Computed values

r²SCAN predicts that orthorhombic CuCrTaS4 in Imma, #74 (remark: metallic, and in good metals electrons carry most of the heat) has a Pugh's ratio B/G of 2.38, a longitudinal sound velocity of 5.30 km s⁻¹, a shear sound velocity of 2.75 km s⁻¹, a v_m of 3.08 km s⁻¹, a Debye temperature (Θ_D) of 352 K and a κ_min of 0.88 W/(m K). r²SCAN gives Ag4GaAl2 in P3m1 (remark: metallic, and in good metals electrons carry most of the heat) a Pugh's ratio B/G of 3.23, a longitudinal sound velocity of 4.21 km s⁻¹, a shear sound velocity of 1.97 km s⁻¹, a v_m of 2.22 km s⁻¹, a Debye temperature (Θ_D) of 259 K and a κ_min of 0.69 W/(m K). r²SCAN predicts that orthorhombic CaCuO2 in Cmcm, #63 has a Pugh's ratio B/G of 2.21, a longitudinal sound velocity of 6.42 km s⁻¹, a shear sound velocity of 3.41 km s⁻¹, a v_m of 3.81 km s⁻¹, a Debye temperature (Θ_D) of 489 K and a κ_min of 1.4 W/(m K). r²SCAN predicts that orthorhombic Ca2In3Ge2 in Cmmm, #65 (remark: metallic, and in good metals electrons carry most of the heat) has a Pugh's ratio B/G of 2.19, a longitudinal sound velocity of 3.64 km s⁻¹, a shear sound velocity of 1.94 km s⁻¹, a v_m of 2.17 km s⁻¹, a Debye temperature (Θ_D) of 220 K and a κ_min of 0.49 W/(m K). r²SCAN+rVV10 predicts that rhombohedral HgGa4As4Se in R3m, #160 has a Pugh's ratio B/G of 1.83, a longitudinal sound velocity of 4.48 km s⁻¹, a shear sound velocity of 2.52 km s⁻¹, a v_m of 2.80 km s⁻¹, a Debye temperature (Θ_D) of 291 K and a κ_min of 0.64 W/(m K). r²SCAN+rVV10 gives tetragonal Tl5Te2Br in I4/mcm, #140 a Pugh's ratio B/G of 1.95, a longitudinal sound velocity of 2.23 km s⁻¹, a shear sound velocity of 1.23 km s⁻¹, a v_m of 1.37 km s⁻¹, a Debye temperature (Θ_D) of 128 K and a κ_min of 0.26 W/(m K). r²SCAN+rVV10 gives triclinic C8H15NO2 in P-1, #2 a Pugh's ratio B/G of 1.94, a longitudinal sound velocity of 4.58 km s⁻¹, a shear sound velocity of 2.53 km s⁻¹, a v_m of 2.82 km s⁻¹, a Debye temperature (Θ_D) of 433 K and a κ_min of 1.4 W/(m K). r²SCAN predicts that triclinic Sn5O2(PO4)2 in P-1, #2 has a Pugh's ratio B/G of 1.43, a longitudinal sound velocity of 2.75 km s⁻¹, a shear sound velocity of 1.65 km s⁻¹, a v_m of 1.83 km s⁻¹, a Debye temperature (Θ_D) of 210 K and a κ_min of 0.50 W/(m K). r²SCAN gives monoclinic ScHfNiSi2 in C2/m, #12 (remark: metallic, and in good metals electrons carry most of the heat) a Pugh's ratio B/G of 1.65, a longitudinal sound velocity of 6.16 km s⁻¹, a shear sound velocity of 3.56 km s⁻¹, a v_m of 3.96 km s⁻¹, a Debye temperature (Θ_D) of 471 K and a κ_min of 1.2 W/(m K). r²SCAN predicts that orthorhombic Ba3Ga2Si2 in Immm, #71 (remark: metallic, and in good metals electrons carry most of the heat) has a Pugh's ratio B/G of 1.54, a longitudinal sound velocity of 3.88 km s⁻¹, a shear sound velocity of 2.29 km s⁻¹, a v_m of 2.53 km s⁻¹, a Debye temperature (Θ_D) of 241 K and a κ_min of 0.48 W/(m K). r²SCAN gives trigonal SrCa2Sc6O12 in P-3, #147 a Pugh's ratio B/G of 1.85, a longitudinal sound velocity of 8.15 km s⁻¹, a shear sound velocity of 4.57 km s⁻¹, a v_m of 5.09 km s⁻¹, a Debye temperature (Θ_D) of 659 K and a κ_min of 1.8 W/(m K). r²SCAN predicts that O3-potassium chromium disulfide has a Pugh's ratio B/G of 1.56, a longitudinal sound velocity of 6.00 km s⁻¹, a shear sound velocity of 3.53 km s⁻¹, a v_m of 3.91 km s⁻¹, a Debye temperature (Θ_D) of 426 K and a κ_min of 0.97 W/(m K). r²SCAN predicts that orthorhombic Mg2Pt3Au3 in Pmmm, #47 (remark: metallic, and in good metals electrons carry most of the heat) has a Pugh's ratio B/G of 2.62, a longitudinal sound velocity of 3.98 km s⁻¹, a shear sound velocity of 2.00 km s⁻¹, a v_m of 2.25 km s⁻¹, a Debye temperature (Θ_D) of 265 K and a κ_min of 0.70 W/(m K). r²SCAN gives monoclinic Sc6Ge2SbTe3 in C2/m, #12 (remark: metallic, and in good metals electrons carry most of the heat) a Pugh's ratio B/G of 1.55, a longitudinal sound velocity of 4.99 km s⁻¹, a shear sound velocity of 2.93 km s⁻¹, a v_m of 3.25 km s⁻¹, a Debye temperature (Θ_D) of 335 K and a κ_min of 0.72 W/(m K). r²SCAN predicts that monoclinic Sc2RhGeSi in C2/m, #12 (remark: metallic, and in good metals electrons carry most of the heat) has a Pugh's ratio B/G of 1.69, a longitudinal sound velocity of 6.29 km s⁻¹, a shear sound velocity of 3.62 km s⁻¹, a v_m of 4.02 km s⁻¹, a Debye temperature (Θ_D) of 462 K and a κ_min of 1.1 W/(m K). r²SCAN predicts that rhombohedral Mn5Co8Ga3 in R-3m, #166 (remark: metallic, and in good metals electrons carry most of the heat) has a Pugh's ratio B/G of 1.68, a longitudinal sound velocity of 6.07 km s⁻¹, a shear sound velocity of 3.50 km s⁻¹, a v_m of 3.88 km s⁻¹, a Debye temperature (Θ_D) of 509 K and a κ_min of 1.4 W/(m K). r²SCAN predicts that orthorhombic Al2Sn2S5 in Pna2_1, #33 has a Pugh's ratio B/G of 1.60, a longitudinal sound velocity of 3.75 km s⁻¹, a shear sound velocity of 2.19 km s⁻¹, a v_m of 2.43 km s⁻¹, a Debye temperature (Θ_D) of 250 K and a κ_min of 0.54 W/(m K). r²SCAN gives orthorhombic Co5In6 in Immm, #71 (remark: metallic, and in good metals electrons carry most of the heat) a Pugh's ratio B/G of 1.67, a longitudinal sound velocity of 4.43 km s⁻¹, a shear sound velocity of 2.56 km s⁻¹, a v_m of 2.84 km s⁻¹, a Debye temperature (Θ_D) of 333 K and a κ_min of 0.82 W/(m K). r²SCAN+rVV10 predicts that orthorhombic Ba4BiAsO in Cmcm, #63 has a Pugh's ratio B/G of 1.85, a longitudinal sound velocity of 3.40 km s⁻¹, a shear sound velocity of 1.90 km s⁻¹, a v_m of 2.12 km s⁻¹, a Debye temperature (Θ_D) of 193 K and a κ_min of 0.38 W/(m K). r²SCAN predicts that monoclinic Zr6P2N in C2/m, #12 (remark: metallic, and in good metals electrons carry most of the heat) has a Pugh's ratio B/G of 1.84, a longitudinal sound velocity of 6.29 km s⁻¹, a shear sound velocity of 3.53 km s⁻¹, a v_m of 3.93 km s⁻¹, a Debye temperature (Θ_D) of 448 K and a κ_min of 1.1 W/(m K). r²SCAN predicts that tetragonal Mn3Co4Ge in I4/mmm, #139 (remark: metallic, and in good metals electrons carry most of the heat) has a Pugh's ratio B/G of 1.78, a longitudinal sound velocity of 6.50 km s⁻¹, a shear sound velocity of 3.69 km s⁻¹, a v_m of 4.10 km s⁻¹, a Debye temperature (Θ_D) of 541 K and a κ_min of 1.5 W/(m K). r²SCAN+rVV10 predicts that tetragonal KTlBr2 in P4/mmm, #123 has a Pugh's ratio B/G of 2.55, a longitudinal sound velocity of 2.53 km s⁻¹, a shear sound velocity of 1.29 km s⁻¹, a v_m of 1.44 km s⁻¹, a Debye temperature (Θ_D) of 131 K and a κ_min of 0.26 W/(m K). r²SCAN predicts that tetragonal Ta2Nb5Al in I4/mmm, #139 (remark: metallic, and in good metals electrons carry most of the heat) has a Pugh's ratio B/G of 3.80, a longitudinal sound velocity of 4.85 km s⁻¹, a shear sound velocity of 2.14 km s⁻¹, a v_m of 2.41 km s⁻¹, a Debye temperature (Θ_D) of 275 K and a κ_min of 0.74 W/(m K). r²SCAN predicts that tetragonal Sr2Ni4InAs3 in P-4m2, #115 (remark: metallic, and in good metals electrons carry most of the heat) has a Pugh's ratio B/G of 2.25, a longitudinal sound velocity of 4.69 km s⁻¹, a shear sound velocity of 2.48 km s⁻¹, a v_m of 2.77 km s⁻¹, a Debye temperature (Θ_D) of 315 K and a κ_min of 0.79 W/(m K). r²SCAN predicts that orthorhombic SrZnOSe in Cmc2_1, #36 has a Pugh's ratio B/G of 2.09, a longitudinal sound velocity of 4.55 km s⁻¹, a shear sound velocity of 2.46 km s⁻¹, a v_m of 2.74 km s⁻¹, a Debye temperature (Θ_D) of 296 K and a κ_min of 0.69 W/(m K). r²SCAN+rVV10 gives triclinic C22H19NOSe in P1, #1 a Pugh's ratio B/G of 2.97, a longitudinal sound velocity of 3.30 km s⁻¹, a shear sound velocity of 1.59 km s⁻¹, a v_m of 1.79 km s⁻¹, a Debye temperature (Θ_D) of 248 K and a κ_min of 0.78 W/(m K). r²SCAN predicts that tetragonal TiPt12Ga3 in P4/mmm, #123 (remark: metallic, and in good metals electrons carry most of the heat) has a Pugh's ratio B/G of 2.83, a longitudinal sound velocity of 4.44 km s⁻¹, a shear sound velocity of 2.18 km s⁻¹, a v_m of 2.44 km s⁻¹, a Debye temperature (Θ_D) of 295 K and a κ_min of 0.81 W/(m K). r²SCAN+rVV10 predicts that AuGeF6 in P-1 has a Pugh's ratio B/G of 2.46, a longitudinal sound velocity of 2.94 km s⁻¹, a shear sound velocity of 1.51 km s⁻¹, a v_m of 1.69 km s⁻¹, a Debye temperature (Θ_D) of 215 K and a κ_min of 0.60 W/(m K). r²SCAN predicts that tetragonal ScMg2Rh4In in P4/mmm, #123 (remark: metallic, and in good metals electrons carry most of the heat) has a Pugh's ratio B/G of 2.04, a longitudinal sound velocity of 5.43 km s⁻¹, a shear sound velocity of 2.96 km s⁻¹, a v_m of 3.30 km s⁻¹, a Debye temperature (Θ_D) of 393 K and a κ_min of 1.0 W/(m K). r²SCAN+rVV10 gives orthorhombic LaSiBi in Cmcm, #63 (remark: metallic, and in good metals electrons carry most of the heat) a Pugh's ratio B/G of 2.35, a longitudinal sound velocity of 2.95 km s⁻¹, a shear sound velocity of 1.54 km s⁻¹, a v_m of 1.72 km s⁻¹, a Debye temperature (Θ_D) of 169 K and a κ_min of 0.37 W/(m K). r²SCAN+rVV10 predicts that orthorhombic SrZnSnSe4 in Ama2, #40 has a Pugh's ratio B/G of 1.85, a longitudinal sound velocity of 3.56 km s⁻¹, a shear sound velocity of 2.00 km s⁻¹, a v_m of 2.22 km s⁻¹, a Debye temperature (Θ_D) of 218 K and a κ_min of 0.46 W/(m K). r²SCAN gives trigonal Ti3SiCN in P-3m1, #164 (remark: metallic, and in good metals electrons carry most of the heat) a Pugh's ratio B/G of 1.39, a longitudinal sound velocity of 9.26 km s⁻¹, a shear sound velocity of 5.61 km s⁻¹, a v_m of 6.20 km s⁻¹, a Debye temperature (Θ_D) of 814 K and a κ_min of 2.2 W/(m K).